Simulation summary

DFT (r2SCAN) gives RhCu2Al (P4mm, tetragonal) a formation energy from the elements of -0.4 eV per atom.

DFT (r2SCAN) gives HfVGe (I4/mmm, tetragonal) a formation energy from the elements of -0.7 eV per atom.

r2SCAN+rVV10 gives RbLiPaS3 (P2_1/m, monoclinic) a formation energy from the elements of -1.7 eV per atom.

DFT (PBEsol) gives MnGaP2O8 (C2) a formation energy from the elements of -2.1 eV per atom.